Task: estimate the r2SCAN+rVV10 result for Mn₃CrSe₈ in R3̄m, No. 166.
Answer: energy above the convex hull 3 meV atom⁻¹, energy of cohesion 3.66 eV atom⁻¹, density of states at the Fermi level 0.27 per eV per atom, unrenormalised electronic heat capacity coefficient 7.7 mJ/(mol K²) and mass density 5.50 g/cm3

When Co3O4 (Fd-3m) is measured, the standard entropy is 114.22 J/(mol K) (298 K).
Q: What does r2SCAN+U give for cubic Co₃O₄?
A: The lattice vibrational entropy at 50 K is 2.8 J/(mol K), the lattice vibrational entropy at 100 K is 14.7 J/(mol K), the lattice vibrational entropy at 200 K is 53.9 J/(mol K), the lattice vibrational entropy at 298 K is 94.5 J/(mol K), the lattice vibrational entropy at 600 K is 193.9 J/(mol K) and the lattice vibrational entropy at 1000 K is 277.2 J/(mol K).

Task: estimate the r2SCAN meta-GGA result for Ti₅AlSn₃ in P6₃/mcm, No. 193.
Answer: energy above the convex hull 0.0 meV atom⁻¹, energy of cohesion 4.52 eV atom⁻¹, density of states at the Fermi level 0.61 per eV per atom, unrenormalised electronic heat capacity coefficient 13.05 mJ/(mol K²), mass density 6.32 g/cm3 and E_form (SOC) -0.434 eV atom⁻¹

Q: What does r2SCAN meta-GGA give for La6RuRh2Pd in R3?
A: The energy above the convex hull is 43 meV atom⁻¹, the energy of cohesion is 5.06 eV atom⁻¹, the density of states at the Fermi level is 0.53 per eV per atom, the unrenormalised electronic heat capacity coefficient is 12.5 mJ/(mol K²) and the mass density is 6.96 g/cm3.

Task: estimate the r2SCAN+rVV10 result for SrZrAs₂ in R3̄m, No. 166.
Answer: energy above the convex hull 0.0 meV atom⁻¹, energy of cohesion 4.90 eV atom⁻¹, density of states at the Fermi level 0.11 per eV per atom, unrenormalised electronic heat capacity coefficient 1.08 mJ/(mol K²) and mass density 5.52 g/cm3

Q: What does PET-OMAD-S (machine-learned potential) give for TaPt in P4/mmm, No. 123?
A: The absolute entropy at 298.15 K is 76.66 J/(mol K).

Task: estimate the r2SCAN meta-GGA result for GeV4S8 in F-43m.
Answer: constant-pressure heat capacity at 300 K 290 J/(mol K), specific heat c at T = 300 K 0.544 J g⁻¹ K⁻¹ and electronic heat capacity 1 J/(mol K)

Task: estimate the r2SCAN+rVV10 result for a-Ge–Te–Se (14 at.% Ge, 78 at.% Te and 8 at.% Se) (remark: a learned potential made the glass).
Answer: S_vib at T = 300 K 5.93 k_B per atom and zero point energy E_ZP 18.9 meV atom⁻¹

Task: estimate the r2SCAN meta-GGA result for Sc₃C₂ in R3̄c, No. 167.
Answer: energy above the convex hull 74 meV atom⁻¹, energy of cohesion 6.01 eV atom⁻¹, density of states at the Fermi level 0.60 per eV per atom, unrenormalised electronic heat capacity coefficient 7.05 mJ/(mol K²) and mass density 3.46 g/cm3

Q: What does r2SCAN meta-GGA give for TmPdIn in P6̄2m, No. 189?
A: The energy above the convex hull is 0.0 meV atom⁻¹, the density of states at the Fermi level is 0.68 per eV per atom, the unrenormalised electronic heat capacity coefficient is 4.80 mJ/(mol K²) and the mass density is 10.28 g/cm3.

Task: estimate the PBEsol, harmonic, at constant volume result for FeZn₂ in Cmcm, No. 63.
Answer: harmonic lattice specific heat at 298 K computed with the PBEsol functional 70.5 J/(mol K)

Task: estimate the r2SCAN meta-GGA result for NaTbO₂ in I4₁/amd, No. 141.
Answer: molar heat capacity at constant volume at 50 K 15.2 J/(mol K), molar heat capacity at constant volume at 100 K 38.8 J/(mol K), molar heat capacity at constant volume at 200 K 70.8 J/(mol K), molar heat capacity at constant volume at 298 K 84.0 J/(mol K), molar heat capacity at constant volume at 600 K 95.2 J/(mol K) and molar heat capacity at constant volume at 1000 K 98.0 J/(mol K)

Task: estimate the r2SCAN meta-GGA result for Fe9Co7 in Pm-3m.
Answer: molar heat capacity at constant volume at 50 K 35 J/(mol K), molar heat capacity at constant volume at 100 K 171 J/(mol K), molar heat capacity at constant volume at 200 K 314 J/(mol K), molar heat capacity at constant volume at 298 K 357 J/(mol K), molar heat capacity at constant volume at 600 K 389 J/(mol K) and molar heat capacity at constant volume at 1000 K 395 J/(mol K)

Q: What does PBEsol+DMFT give for W₄V₂CN₅ in P3m1, No. 156 (fixed Nb₄V₂CN₅ cell)?
A: The Sommerfeld constant is 20.33 mJ/(mol K²).

Q: What does r2SCAN meta-GGA give for TaP amorphous alloy (atomic ratio Ta:P = 80:20) (remark: a learned potential made the glass)?
A: The density of states at the Fermi level is 0.60 per eV per atom and the Sommerfeld constant from the bare density of states is 1.7 ×10⁻⁴ k_B/K per atom.

Task: estimate the r2SCAN meta-GGA result for ScTaSi₂O₈ in I4̄m2, No. 119.
Answer: lattice vibrational entropy at 50 K 5 J/(mol K), lattice vibrational entropy at 100 K 29 J/(mol K), lattice vibrational entropy at 200 K 98 J/(mol K), lattice vibrational entropy at 298 K 167 J/(mol K), lattice vibrational entropy at 600 K 330 J/(mol K) and lattice vibrational entropy at 1000 K 469 J/(mol K)